Simulation summary

[the Boltzmann equation for a metal (r²SCAN, scaled by Ziman's formula, with PBEsol's spin-orbit correction)] Lu3SiSe2 (Immm), spin-orbit: if heavy: phonon-limited resistivity at 77 K by Ziman's formula in r2SCAN, with any correction for spin-orbit coupling = 3.21 μΩ cm